DFT results

* rhombohedral calcium selenide CaSe (R-3m): vdW-DF-cx unit cell volume (hexagonal axes) 440.8 Å³, number of formula units Z 6